DFT results

perovskite CsCdF3
functional: CHGNet 0.3.0+D3(BJ) (machine-learned potential)
unit cell volume (Z = 1): 92.70 Å³

Pb3Sn2ZnS6 [P4mm]
functional: r²SCAN
unit cell volume: 300.0 Å³
number of atoms in the cell: 12
volume per atom: 25.00 Å³

Ba2CaB2N4 [R-3m]
functional: r2SCAN+rVV10
unit cell volume (hexagonal axes, Z = 18): 2741 Å³
volume per atom: 16.92 Å³

La6Mg2ON [Fm-3m]
functional: r2SCAN+rVV10
unit cell volume: 1080 Å³
number of atoms in the cell: 40